DFT results

Compound, Space group, Functional, Result
Ru2Nb, Fd-3m, MACE-MPA-0 (machine-learned potential), unit-cell volume (24 atoms) 373.1 Å³
Bi2ScEr, P-3m1, r²SCAN+rVV10, unit-cell volume 116.2 Å³; number of formula units Z 1
rhombohedral double perovskite BiBa2SbO6, -, GGA-PBEsol, "unit-cell volume (hexagonal axes, 30 atoms) 466.6 Å³"
Co11Th3B4, P6/mmm, r²SCAN, unit-cell volume (Z = 1) 219.8 Å³
Mo16Mg8O55Te, P1, HSE06, unit-cell volume 1309 Å³; number of atoms in the cell 80
CaLu2S4, Fd-3m, GGA-PBE, unit-cell volume (Z = 8) 1453 Å³; volume per atom 25.95 Å³
K2AgPbF6, P21/c, r²SCAN, unit-cell volume 351.0 Å³; number of formula units Z 2
In2Ag6Au3, C2/m, r²SCAN+rVV10, unit-cell volume 389.7 Å³; number of formula units Z 2; volume per atom 17.71 Å³
Al7Fe5Ho, Imm2, r²SCAN, unit-cell volume 375.2 Å³; number of atoms in the cell 26; volume per atom 14.43 Å³
V2Ba3O3S4, P6_3, r²SCAN, unit-cell volume 536.6 Å³; number of formula units Z 2; volume per atom 22.36 Å³
Bi2Ca4S, I4/mmm, r²SCAN+rVV10, unit-cell volume (14 atoms) 440.7 Å³
Pb5Sn3O8, I4mm, rSCAN, unit-cell volume 621.3 Å³; number of formula units Z 2